Q: What does PBEsol+DMFT give for RuPdZnGa [F-43m, no. 216]?
A: The γ is 3.980 mJ/(mol K²).

Task: estimate the PBEsol+DMFT result for a 2D sheet of NbWS2Se2 [C2/m, no. 12] (N = 2 layers).
Answer: γ 6.732 mJ/(mol K²)

Q: What does PBEsol+DMFT give for BaPd2Si [P63/mmc, no. 194] (lattice parameters set to BaCu2Si values)?
A: The γ is 5.716 mJ/(mol K²).

Task: estimate the PBEsol+DMFT result for Fe4Co3Mn [Pmmm].
Answer: γ 73.088 mJ/(mol K²)

Task: estimate the PBEsol+DMFT result for Ti2C [Pnma, no. 62].
Answer: γ 6.105 mJ/(mol K²)

Task: estimate the PBEsol+DMFT result for Ti2WIn [P4/mmm].
Answer: γ 7.004 mJ/(mol K²)

Task: estimate the PBEsol+DMFT result for SrRh3Ga2 [P6/mmm, no. 191].
Answer: γ 7.476 mJ/(mol K²)

Task: estimate the PBEsol+DMFT result for BaCu3O4 [Cmmm].
Answer: γ 24.384 mJ/(mol K²)